First-principles data

disodium tellurite (Na2TeO3) (space group P2_1/c), electrons in the conduction band by r2SCAN with spin–orbit coupling -> Seebeck coefficient (1e+18 cm⁻³ doping, 900 K) -722 μV/K, Seebeck coefficient (1e+19 cm⁻³ doping, 900 K) -524 μV/K, Seebeck coefficient (1e+20 cm⁻³ doping, 900 K) -327 μV/K, Seebeck coefficient (1e+21 cm⁻³ doping, 900 K) -143 μV/K
Th2N2S (space group P-3m1), electrons by HSE06 with spin–orbit coupling -> Seebeck coefficient (1e+18 cm⁻³ doping, 900 K) -619 μV/K, Seebeck coefficient (1e+19 cm⁻³ doping, 900 K) -423 μV/K, Seebeck coefficient (1e+20 cm⁻³ doping, 900 K) -241 μV/K, Seebeck coefficient (1e+21 cm⁻³ doping, 900 K) -108 μV/K
HgCdO2 (space group R-3m), holes by HSE06 with spin–orbit coupling -> Seebeck coefficient (1e+18 cm⁻³ doping, 900 K) 838 μV/K, Seebeck coefficient (1e+19 cm⁻³ doping, 900 K) 640 μV/K, Seebeck coefficient (1e+20 cm⁻³ doping, 900 K) 441 μV/K, Seebeck coefficient (1e+21 cm⁻³ doping, 900 K) 244 μV/K
strontium metaborate (SrB2O4) (space group Pbcn), electrons in the conduction band by r2SCAN with spin–orbit coupling -> Seebeck coefficient (1e+18 cm⁻³ doping, 900 K) -556 μV/K, Seebeck coefficient (1e+19 cm⁻³ doping, 900 K) -359 μV/K, Seebeck coefficient (1e+20 cm⁻³ doping, 900 K) -172 μV/K
Hf3ZrO8 (space group I-42m), electrons in the conduction band by r2SCAN with spin–orbit coupling -> Seebeck coefficient (1e+18 cm⁻³ doping, 900 K) -776 μV/K, Seebeck coefficient (1e+19 cm⁻³ doping, 900 K) -578 μV/K, Seebeck coefficient (1e+20 cm⁻³ doping, 900 K) -381 μV/K, Seebeck coefficient (1e+21 cm⁻³ doping, 900 K) -190 μV/K
wurtzite boron nitride, electrons in the conduction band by HSE06 with spin–orbit coupling -> Seebeck coefficient (1e+18 cm⁻³ doping, 900 K) -579 μV/K, Seebeck coefficient (1e+19 cm⁻³ doping, 900 K) -382 μV/K, Seebeck coefficient (1e+20 cm⁻³ doping, 900 K) -193 μV/K
Sr2LaTaN4 (space group Pmn2_1), positive charge carriers (holes) by HSE06 with spin–orbit coupling -> Seebeck coefficient (1e+18 cm⁻³ doping, 900 K) 764 μV/K, Seebeck coefficient (1e+19 cm⁻³ doping, 900 K) 566 μV/K, Seebeck coefficient (1e+20 cm⁻³ doping, 900 K) 369 μV/K, Seebeck coefficient (1e+21 cm⁻³ doping, 900 K) 184 μV/K
Ag2TiTeO6 (space group R3), positive charge carriers (holes) by r2SCAN with spin–orbit coupling (remark: The undoped crystal's own electrons and holes change the coefficient by 10 μV/K or more up to 10¹⁸ per cm³ at 900 K, and the second set's often at heavier doping and lower temperature too. Those values hang on the gap, and on giving electrons and holes the same relaxation time. r2SCAN usually makes a gap too narrow. HSE06 gives these bands a gap of 2.41 eV) -> Seebeck coefficient (1e+18 cm⁻³ doping, 900 K) 554 μV/K, Seebeck coefficient (1e+19 cm⁻³ doping, 900 K) 652 μV/K, Seebeck coefficient (1e+20 cm⁻³ doping, 900 K) 457 μV/K, Seebeck coefficient (1e+21 cm⁻³ doping, 900 K) 258 μV/K
elpasolite Cs2NaErF6, positive charge carriers (holes) by hybrid DFT (HSE06) (remark: The holes are so heavy that they may hop rather than move in bands, which the calculation assumes) -> Seebeck coefficient (1e+18 cm⁻³ doping, 900 K) 967 μV/K, Seebeck coefficient (1e+19 cm⁻³ doping, 900 K) 769 μV/K, Seebeck coefficient (1e+20 cm⁻³ doping, 900 K) 571 μV/K, Seebeck coefficient (1e+21 cm⁻³ doping, 900 K) 372 μV/K
Bi2Sn3Se6 (space group R-3m), electrons in the conduction band by r2SCAN with spin–orbit coupling (remark: The undoped crystal's own electrons and holes change the coefficient by 10 μV/K or more up to 10²⁰ per cm³ at 300 K, up to 10²⁰ at 600 K and up to 10²⁰ at 900 K, and the second set's often at heavier doping and lower temperature too. Those values, of which some even have their sign reversed, hang on the overlap, and on giving electrons and holes the same relaxation time. r2SCAN can close a real gap. HSE06 gives these bands a gap of 0.06 eV) -> Seebeck coefficient (1e+18 cm⁻³ doping, 900 K) 84 μV/K, Seebeck coefficient (1e+19 cm⁻³ doping, 900 K) 79 μV/K, Seebeck coefficient (1e+21 cm⁻³ doping, 900 K) -89 μV/K
ZnPtO3 (space group R-3), positive charge carriers (holes) by HSE06 with spin–orbit coupling -> Seebeck coefficient (1e+18 cm⁻³ doping, 900 K) 828 μV/K, Seebeck coefficient (1e+19 cm⁻³ doping, 900 K) 630 μV/K, Seebeck coefficient (1e+20 cm⁻³ doping, 900 K) 431 μV/K, Seebeck coefficient (1e+21 cm⁻³ doping, 900 K) 233 μV/K
HfSnO4 (space group I4_1md), positive charge carriers (holes) by HSE06 with spin–orbit coupling -> Seebeck coefficient (1e+18 cm⁻³ doping, 900 K) 712 μV/K, Seebeck coefficient (1e+19 cm⁻³ doping, 900 K) 514 μV/K, Seebeck coefficient (1e+20 cm⁻³ doping, 900 K) 318 μV/K, Seebeck coefficient (1e+21 cm⁻³ doping, 900 K) 144 μV/K
LiLaP4O12 (space group C2/c), holes by HSE06 with spin–orbit coupling (remark: The holes are so heavy that they may hop rather than move in bands, which the calculation assumes) -> Seebeck coefficient (1e+18 cm⁻³ doping, 900 K) 897 μV/K, Seebeck coefficient (1e+19 cm⁻³ doping, 900 K) 699 μV/K, Seebeck coefficient (1e+20 cm⁻³ doping, 900 K) 500 μV/K, Seebeck coefficient (1e+21 cm⁻³ doping, 900 K) 301 μV/K
Ca2SnTe3 (space group Immm), electrons in the conduction band by r2SCAN with spin–orbit coupling -> Seebeck coefficient (1e+18 cm⁻³ doping, 900 K) -640 μV/K, Seebeck coefficient (1e+19 cm⁻³ doping, 900 K) -446 μV/K, Seebeck coefficient (1e+20 cm⁻³ doping, 900 K) -251 μV/K, Seebeck coefficient (1e+21 cm⁻³ doping, 900 K) -62 μV/K
cesium hypophosphite (CsH2PO2) (space group Pnma), electrons in the conduction band by r2SCAN with spin–orbit coupling -> Seebeck coefficient (1e+18 cm⁻³ doping, 900 K) -746 μV/K, Seebeck coefficient (1e+19 cm⁻³ doping, 900 K) -548 μV/K, Seebeck coefficient (1e+20 cm⁻³ doping, 900 K) -350 μV/K, Seebeck coefficient (1e+21 cm⁻³ doping, 900 K) -158 μV/K
PtSi3P2 (space group P1), electrons in the conduction band by r2SCAN with spin–orbit coupling (remark: The undoped crystal's own electrons and holes change the coefficient by 10 μV/K or more up to 10¹⁸ per cm³ at 900 K, and the second set's often at heavier doping and lower temperature too. Those values hang on the gap, and on giving electrons and holes the same relaxation time. r2SCAN usually makes a gap too narrow. HSE06 gives these bands a gap of 1.00 eV) -> Seebeck coefficient (1e+18 cm⁻³ doping, 900 K) -339 μV/K, Seebeck coefficient (1e+19 cm⁻³ doping, 900 K) -365 μV/K, Seebeck coefficient (1e+20 cm⁻³ doping, 900 K) -208 μV/K, Seebeck coefficient (1e+21 cm⁻³ doping, 900 K) -105 μV/K
ZnTiN2 (space group Pna21), holes by HSE06 with spin–orbit coupling -> Seebeck coefficient (1e+18 cm⁻³ doping, 900 K) 814 μV/K, Seebeck coefficient (1e+19 cm⁻³ doping, 900 K) 616 μV/K, Seebeck coefficient (1e+20 cm⁻³ doping, 900 K) 418 μV/K, Seebeck coefficient (1e+21 cm⁻³ doping, 900 K) 224 μV/K
Y4Te3Se2S2 (space group C2/m), electrons by r2SCAN with spin–orbit coupling -> Seebeck coefficient (1e+18 cm⁻³ doping, 900 K) -704 μV/K, Seebeck coefficient (1e+19 cm⁻³ doping, 900 K) -506 μV/K, Seebeck coefficient (1e+20 cm⁻³ doping, 900 K) -311 μV/K, Seebeck coefficient (1e+21 cm⁻³ doping, 900 K) -120 μV/K
LaAu3Sc4O12 (space group Im-3), electrons in the conduction band by r2SCAN with spin–orbit coupling -> Seebeck coefficient (1e+18 cm⁻³ doping, 900 K) -783 μV/K, Seebeck coefficient (1e+19 cm⁻³ doping, 900 K) -585 μV/K, Seebeck coefficient (1e+20 cm⁻³ doping, 900 K) -387 μV/K, Seebeck coefficient (1e+21 cm⁻³ doping, 900 K) -196 μV/K
Sr3In2P4 (space group Pnnm), positive charge carriers (holes) by r2SCAN with spin–orbit coupling (remark: The undoped crystal's own electrons and holes change the coefficient by 10 μV/K or more up to 10¹⁸ per cm³ at 900 K, and the second set's often at heavier doping and lower temperature too. Those values hang on the gap, and on giving electrons and holes the same relaxation time. r2SCAN usually makes a gap too narrow. HSE06 gives these bands a gap of 1.33 eV) -> Seebeck coefficient (1e+18 cm⁻³ doping, 900 K) 606 μV/K, Seebeck coefficient (1e+19 cm⁻³ doping, 900 K) 444 μV/K, Seebeck coefficient (1e+20 cm⁻³ doping, 900 K) 256 μV/K, Seebeck coefficient (1e+21 cm⁻³ doping, 900 K) 106 μV/K
Rb2KBiF6 (space group Fm-3m), holes by r2SCAN with spin–orbit coupling -> Seebeck coefficient (1e+18 cm⁻³ doping, 900 K) 787 μV/K, Seebeck coefficient (1e+19 cm⁻³ doping, 900 K) 588 μV/K, Seebeck coefficient (1e+20 cm⁻³ doping, 900 K) 389 μV/K, Seebeck coefficient (1e+21 cm⁻³ doping, 900 K) 186 μV/K
Al2CTe (space group I-42d), positive charge carriers (holes) by r2SCAN with spin–orbit coupling (remark: The undoped crystal's own electrons and holes change the coefficient by 10 μV/K or more up to 10¹⁸ per cm³ at 900 K, and the second set's often at heavier doping and lower temperature too. Those values hang on the gap, and on giving electrons and holes the same relaxation time. r2SCAN usually makes a gap too narrow. HSE06 gives these bands a gap of 1.26 eV) -> Seebeck coefficient (1e+18 cm⁻³ doping, 900 K) 618 μV/K, Seebeck coefficient (1e+19 cm⁻³ doping, 900 K) 558 μV/K, Seebeck coefficient (1e+20 cm⁻³ doping, 900 K) 363 μV/K, Seebeck coefficient (1e+21 cm⁻³ doping, 900 K) 176 μV/K
La2MgO4 (space group I4/mmm), positive charge carriers (holes) by HSE06 with spin–orbit coupling -> Seebeck coefficient (1e+18 cm⁻³ doping, 900 K) 814 μV/K, Seebeck coefficient (1e+19 cm⁻³ doping, 900 K) 616 μV/K, Seebeck coefficient (1e+20 cm⁻³ doping, 900 K) 419 μV/K, Seebeck coefficient (1e+21 cm⁻³ doping, 900 K) 229 μV/K
rubidium calcium tantalate (RbCa2Ta3O10) (space group P4/mmm), positive charge carriers (holes) by HSE06 with spin–orbit coupling -> Seebeck coefficient (1e+18 cm⁻³ doping, 900 K) 809 μV/K, Seebeck coefficient (1e+19 cm⁻³ doping, 900 K) 611 μV/K, Seebeck coefficient (1e+20 cm⁻³ doping, 900 K) 412 μV/K, Seebeck coefficient (1e+21 cm⁻³ doping, 900 K) 209 μV/K